First-principles data

When ordered GaSe0.75S0.25 [No. 8] is calculated with r2SCAN+D3(BJ), the formation energy referenced to the P-6m2 phases of GaSe and GaS is 5.781 meV/atom.